- NV⁻ in diamond with side Si+Si+Si at (+2, +2, 0)% strain, 0.5% ¹³C and 10% ²⁹Si: r2SCAN hyperfine tensors average number of nuclear-spin memories per center 0.462